DFT-r2SCAN gives ThSiO4 [P2_1/c] a ΔHf of -3.6 eV per atom. In experiments on it, the formation enthalpy is -2110.8 kJ/mol (huttonite, 298.15 K).

DFT-r2SCAN gives Sc5VRu6 [Cmmm] a L* of 78, a redness (a*) of -2, a yellowness (b*) of 2 and a metric chroma C*ab of 3.

DFT-r2SCAN predicts that ZnZr8N4 [I4/m] has a L* of 76, a redness (a*) of 2, a yellowness (b*) of 5 and a metric chroma C*ab of 5.

r2SCAN+rVV10 gives Bi [Cmmm] a ΔHf of 0.1 eV per atom.

r2SCAN+rVV10 gives C7H5KO5S [P-1] an effective mass of electrons of 5.70 mₑ.

r2SCAN with HSE06 band edges predicts that Ni on Mg's site in Mg3HgO4 [Cmmm] (site 2a at 0 0 0) has a ZPL (e⁻ capture at q = +2) of 1.17 eV, a reorganization energy for electron capture by the q = +2 defect of 0.73 eV, an average phonon energy for electron capture in charge state +2 of 62 meV and a lower-bound estimate of the Huang–Rhys parameter S for electron trapping in charge state +2 of 11.9.

r2SCAN+rVV10 gives K2ThSnTe4 [P2/m] a mean Bader charge on potassium atoms of 0.79 e, a mean Bader charge on thorium atoms of 2.05 e, a mean Bader charge on tin atoms of 0.78 e and a mean Bader charge on tellurium atoms of -1.10 e.

HSE12 gives BaInVF6 [P3m1] (spins parallel) a calculated band gap of 3.8 eV.